compound, space group, theory, remark, result, experiment
Ni8Zn36Ga5, P-43m, r²SCAN, -, convex hull distance ΔE_hull 17 meV per atom; E_coh per atom 2.29 eV atom⁻¹; DOS(EF) 0.11 per eV per atom; γ_band 12.7 mJ/(mol K²); ρ 7.93 g/cm³, "density = 7.6 g/cm³ (cubic, X-ray diffraction)"
SnO2-WO3-ZnO glass (molar ratio 71:16:13), -, r²SCAN+rVV10, a learned potential made the glass, vibrational entropy S_vib at room temperature 2.43 k_B per atom; zero point energy EZP 69.4 meV per atom, -